First-principles data

- RuZnSi4 (I4/mcm): r2SCAN meta-GGA enthalpy of formation -0.15 eV per atom
- tetragonal Cr$_{5}$Si$_{3}$: PET-OMat (a learned potential that was trained on PBE), at its own relaxed structure and not DFT's enthalpy of formation -0.31 eV per atom [expt.: formation enthalpy = -270 kJ/mol, or -0.35 eV/atom]
- RbBe2F5 (C2): r2SCAN meta-GGA enthalpy of formation -3.44 eV per atom
- rhombohedral Hf$_{3}$SSe$_{2}$Te$_{3}$ (R3): DFT-LDA (remark: doubtful: it includes the strain energy of another functional's geometry) enthalpy of formation -1.11 eV per atom
- orthorhombic calcium tin telluride (CaSn$_{2}$Te$_{3}$) (Immm): HSE06 hybrid DFT enthalpy of formation -0.77 eV per atom
- hexagonal lanthanum platinum silicide (LaPtSi) (P$\bar{6}$m2): r2SCAN meta-GGA enthalpy of formation -1.22 eV per atom
- monoclinic indium zirconium telluride (InZr$_{2}$Te$_{4}$) (P2/m): r2SCAN+rVV10 enthalpy of formation -0.86 eV per atom
- monoclinic In$_{6}$I$_{3}$BrCl$_{2}$ (C2/m): r2SCAN+rVV10 enthalpy of formation -0.67 eV per atom